First-principles data

[DFT-HSE06] orthorhombic AuRbTe (Pmma): high-frequency dielectric constant = 5.80, optical refractive index = 2.41, Δn = 0.936, R (below Eg) = 0.171, αel = 15.6 Å³ per formula unit
[DFT-HSE06] cubic UCoBa2O6 (Fm-3m): high-frequency dielectric constant = 4.38, optical refractive index = 2.09, Δn = 0.000, R (below Eg) = 0.125, αel = 18.7 Å³ per formula unit
[DFT-r2SCAN] rhombohedral SrNa4Si3O9 (R32) (remark: has imaginary modes): high-frequency dielectric constant = 2.51, optical refractive index = 1.59, Δn = 0.007, R (below Eg) = 0.051, αel = 17.6 Å³ per formula unit, highest LO frequency of the IR-active modes = 1137 cm^-1
[r2SCAN+U+rVV10 and HSE06] monoclinic CoS2O8 (C2/m): high-frequency dielectric constant = 4.01, ionic dielectric constant = 3.76, optical refractive index = 2.00, Δn = 0.933, R (below Eg) = 0.112, αel = 16.0 Å³ per formula unit
[DFT-r2SCAN] monoclinic GeSiSe3 (P21/c): high-frequency dielectric constant = 7.68
[r2SCAN+U and HSE06] orthorhombic K2Mn3(SO4)3(OH)2·2H2O (Cmc21) (remark: has imaginary modes): high-frequency dielectric constant = 2.47, optical refractive index = 1.57, Δn = 0.013, R (below Eg) = 0.049, αel = 27.2 Å³ per formula unit, highest LO frequency of the IR-active modes = 3761 cm^-1
[DFT-HSE06] orthorhombic Al4GeS7 (Pmn21): high-frequency dielectric constant = 4.53, optical refractive index = 2.13, Δn = 0.082, R (below Eg) = 0.130, αel = 37.0 Å³ per formula unit
[DFT-HSE06] orthorhombic FeLi2Br4 (Cmmm): high-frequency dielectric constant = 3.42, optical refractive index = 1.85, Δn = 0.079, R (below Eg) = 0.089, αel = 17.5 Å³ per formula unit